1. orthorhombic AlFe5 [Cmmm]: r²SCAN theoretical electronic band gap 0.0 eV
2. Sc4CBi2 [I4/mmm]: r²SCAN N_3d(EF) of Sc in states/(eV·Sc atom) 1.13, N_2p(EF) of C in states/(eV·C atom) 0.062, N_6s(EF) of Bi in states/(eV·Bi atom) 0.008, N_6p(EF) of Bi in states/(eV·Bi atom) 0.067
3. monoclinic Cu10Te4S13 [Cm]: r2SCAN shifted to the HSE06 gap theoretical offset of the absorption onset above the band gap 0.31 eV, direct optical absorption onset E_onset at 10 μm⁻¹ 1.70 eV, optical absorption coefficient for vertical transitions at a wavelength of 589 nm 27 per μm, photovoltaic efficiency limit of a 0.5 μm film from direct optical transitions 23.4 %
4. orthorhombic Au3BaCs [Cmcm]: PBEsol bulk elastic modulus 21 GPa
5. alpha-copper(I) azide, at the r2SCAN geometry: B3LYP theoretical direct gap Eg^dir 2.73 eV [measured: band gap = 4.17 eV]
6. monoclinic magnesium pyroborate [P21/c]: HSE06 theoretical direct gap Eg^dir 7.24 eV
7. Ag2MgSnSe4 [I-4], (001) surface, ending in half a plane of AgMg over 2 Se: r2SCAN+rVV10 mean specific surface energy 0.51 J/m^2, energy of occupied surface states above the valence band maximum 0.30 eV, isotropic part of the mean tensile surface stress 0.2 N/m
8. Ca4N2HCl [R-3m]: r²SCAN volume per atom 17 Å³ per atom
9. RbMgVI6 [C2]: r2SCAN+U+rVV10 number of electrons in occupied 4p states per Rb atom 6.0, band center ε_4p − E_VBM of occupied Rb states -10.09 eV, number of electrons in occupied 3d states per V atom 3.5, band center ε_3d − E_VBM of occupied V states -1.59 eV, number of electrons in occupied 5p states per I atom 5.5, band center ε_5p − E_VBM of occupied I states -1.52 eV
10. monoclinic VRbCsS3 [C2/m]: r2SCAN+rVV10 density-of-states mass of conduction electrons 3.5 m_e, NC (300 K) 1.6e+20 per cm³, energy of the next conduction band above the lowest one 0.39 eV, hole effective mass 4.7 m_e, mdh* 8.9 m_e, 300 K effective density of valence-band states NV 6.7e+20 per cm³
11. tetragonal Au2AgPtPd4 [P4/mmm]: r²SCAN abs(m_spin) on Pt (SOC) 0.00 μB
12. tetragonal Ga2Ni [I4/mmm]: r²SCAN free-carrier plasma energy without interband screening 6.71 eV, smallest principal Drude plasma energy ħω_p 5.77 eV, lowest plasmon frequency 14.82 eV, absorptance averaged over the solar spectrum in the opaque limit 37 %, daylight transmittance of a 10 nm film 26 %, hyperbolic bandwidth 0.00 eV
13. triclinic MnRuO7S [P-1]: r2SCAN+U+rVV10 theoretical electronic band gap 0.3 eV
14. orthorhombic SnSm2S5 [Pbam]: r²SCAN √⟨u_a²⟩ of S at 298 K 0.087 Å, S rms displacement from equilibrium along b, ⟨u_b²⟩^(1/2), at 298 K 0.086 Å, root mean square atomic displacement (S, ∥ c, 298 K) 0.081 Å
15. monoclinic platinum pyrophosphate(001) slab [P21/c], terminated by half a layer of O over O, P, PO2, half a layer of O and O: r²SCAN perpendicular relaxation of the outermost oxygen atoms away from the slab's central plane 0.10 Å
16. monoclinic C2H8BiGeNS4 [P21], Va_S^{×}, Wyckoff 2a, (x, y, z) = (0.07, 0.54, 0.28), S-rich chemical potentials: r2SCAN+rVV10 formation energy before geometry optimization 2.39 eV, change in total magnetization 0.0 μB
17. ZrV2O6 [Cm]: r2SCAN+U magnetization M 0.0 μ_B/atom
18. orthorhombic Zn12Pt7 [Pbam]: r²SCAN Re(ε) at 633 nm -5.5, ε2 at 633 nm 9.2
19. orthorhombic Al4CuPtSc2 [Amm2]: r²SCAN average QTAIM charge of Sc 1.53 e, average QTAIM charge of Pt -4.13 e, average QTAIM charge of Cu -2.63 e, average QTAIM charge of Al 0.92 e
20. trigonal ordered Mg0.5Hg0.5Se [P3m1]: SevenNet-l3i5 (machine-learned potential) frequency of the lowest Γ-point optical mode (negative values denote imaginary frequencies) 21.67 1/cm
21. α-molybdenum disilicide [I4/mmm]: r²SCAN σ_abs/V for a small spherical nanoparticle in water at λ = 400–700 nm 3.0 μm²/μm³, σ_abs/V for a small spherical nanoparticle in water at λ = 700–1350 nm 1.3 μm²/μm³
22. monoclinic TlK2Rb3I6 [C2/m]: r2SCAN+rVV10 nearest-neighbour K–I distance 3.51 Å, nearest-neighbour Tl–I distance 3.52 Å, nearest-neighbour Rb–I distance 3.62 Å
23. VOF [Pnma]: r2SCAN+U shifted to the HSE06 gap n∞ 2.00, electronic dielectric constant 4.01, real refractive index (589 nm) 2.06, optical anisotropy Δn in the long-wavelength limit 0.102, birefringence (λ = 589 nm) 0.117, νd 23
24. orthorhombic Pt3CuIr4 [Fmm2]: PBEsol density of states within about 0.2 eV of the Fermi energy 1.237 states/eV per atom